Simulation summary

[r²SCAN with HSE06 band edges] MgScGaO4 [Imma], Zr on Sc's site (remark: further charges may be stable): zero-phonon line (ZPL) for hole capture at q = 0 = 4.33 eV, lattice relaxation energy for hole capture by the 0 charge state = 0.81 eV, ⟨ħω⟩ (h⁺ capture, initial q = 0) = 79 meV, lower bound on the Huang–Rhys factor S for hole capture in charge state 0 = 10.2, classical hole capture barrier (q = 0) = 3.85 eV, emission peak energy for radiative hole capture in charge state 0 = 3.53 eV
[SevenNet-0 (machine-learned potential)] Pd3Ni7 [C2/m], (100) face, 12.7 Å thick layer: surface energy = 1.7 J/m^2
[r²SCAN] Zr3N [R-3c]: spectral width of the hyperbolic region = 0.00 eV, CIELAB chroma = 4, CIELAB L* = 77.7, CIELAB red–green component = 1, CIE b* = 4, lowest plasma energy ħω_p over all polarisations = 2.73 eV
[r²SCAN] CsZnRuF6 [Imma]: total magnetic moment per atom = 0.0 μB/atom
[r²SCAN] Y3Rh7Cu2 [R-3m]: stiffness coefficient c11 = 267 GPa, stiffness coefficient c12 = 137 GPa, stiffness coefficient c13 = 107 GPa, stiffness coefficient c33 = 283 GPa, stiffness coefficient c44 = 45.1 GPa, stiffness coefficient c14 = 17.7 GPa
[r²SCAN+U] Na4Sc3MoO8 [R-3m]: principal EFG component V_zz at the Sc site = 2.23 ×10²¹ V/m², asymmetry parameter of the electric field gradient at Sc = 0.31, Sc quadrupolar coupling constant C_Q (absolute value) = 11.9 MHz, highest NQR transition frequency for Sc = 2.52 MHz, principal EFG component V_zz at the Mo site = 1.85 ×10²¹ V/m², asymmetry parameter of the electric field gradient at Mo = 0.02
[HSE] MnTa3(PO4)6 [P1]: calculated minimum direct band gap = 3.09 eV, calculated band-gap energy (incl. SOC) = 3.04 eV
[HSE] HfTi2Te4 [C2/m]: largest magnitude of the magnetisation integrated over one Ti-centred atomic sphere = 0.95 μ_B, largest magnitude of the magnetisation integrated over one Hf-centred atomic sphere = 0.17 μ_B
[r²SCAN+U+rVV10 shifted to the HSE06 gap] CsCoCrCl6 [C2]: threshold energy for direct absorption of 1 per micrometer = 3.89 eV, calculated absorption onset energy minus bandgap = 0.05 eV, threshold energy for direct absorption of 10 per micrometer = 4.65 eV, optical absorption coefficient for vertical transitions at a wavelength of 589 nm = 0.00 per μm, ideal solar cell efficiency for a 0.5 μm thick absorber with direct absorption only = 0.1 %
[r²SCAN] ScNi4Cu8 [I4/mmm]: first-neighbor distance r(Ni–Ni) = 2.36 Å, closest Ni–Cu contact distance = 2.37 Å, first-neighbor distance r(Cu–Cu) = 2.46 Å, closest Sc–Cu contact distance = 2.85 Å
[r²SCAN] OsBe2 [I4/mmm]: bulk modulus = 203 GPa
[r²SCAN with HSE06 band edges] Y3Au3Sb4 [I-43d], Zr on Y's site, in the growth that favours it most (remark: further charges may be stable): formation energy at the VBM for charge state +1 = 0.11 eV, formation energy at the VBM for charge state 0 = 1.08 eV
[r²SCAN] KNa2CuO2 [I4mm], (110) face, terminated by a half-occupied layer of Na, with KCuO2 beneath: outward relaxation of surface Na atoms relative to the slab center = -0.44 Å
[r²SCAN+rVV10] silver indium oxide (01-12) (R-3m) with a PdCoO2 (0001) (R-3m) overlayer: minimum distance across the interface d_min = 2.03 Å, interface dipole = -0.04 eV
[r²SCAN+rVV10] sulvanite-type Cu3VTe4 [P-43m]: asymmetry parameter of the electric field gradient at Te = 0.00
[r²SCAN] KNaBe2F6 [C2/c]: stiffness coefficient c11 = 72.8 GPa, stiffness coefficient c12 = 34.7 GPa, stiffness coefficient c13 = 22.9 GPa, stiffness coefficient c22 = 66.5 GPa, stiffness coefficient c23 = 24.9 GPa, stiffness coefficient c33 = 103 GPa
[GGA-PBEsol] Be4ZrTi [Immm], under biaxial strain of -1% in the (001) plane: density of electronic states g(E) within roughly 0.2 eV on either side of the Fermi level = 0.529 states/eV per atom, energy difference ΔE with respect to the unstrained lattice = 2.156 meV/atom, average in-plane normal stress (+ tensile, − compressive) = -2.962 GPa
[GGA-PBEsol] CuAuSn [I4/mmm], under biaxial strain of +1% in the (001) plane: density of electronic states g(E) within roughly 0.2 eV on either side of the Fermi level = 0.296 states/eV per atom, energy difference ΔE with respect to the unstrained lattice = 1.222 meV/atom, average in-plane normal stress (+ tensile, − compressive) = 0.979 GPa
[r²SCAN] InGa5Sb3As3 [P3m1]: volume = 27 Å3/atom
[GGA-PBEsol] LaTaO4 [Cmc21], +0.75% shear strain between [001] and [100]: electron effective mass = 1.47 m_e
[r²SCAN+rVV10] Si–P–Ca–O glass (23.8 at.% Si, 5.4 at.% P, 4.8 at.% Ca and 66 at.% O) (remark: a learned potential made the glass; the cells have voids; this method failed its lab check; its conductivities tend to be low): Allen-Feldman thermal conductivity at 600 K = 0.989 W m-1 K-1
[r²SCAN+rVV10] In5Cl9 (10-11) (R-3c) with a hafnium diboride (10-11) (P6/mmm) overlayer (remark: this method failed a lab check: work of separation): work of separation = 0.71 J/m^2
[r²SCAN-L] GeHfO3 [R3m]: volume = 14 Å3/atom
[r²SCAN] Mn2Cu3Au4 [C2/m]: m(Mn) = 4.14 μ_B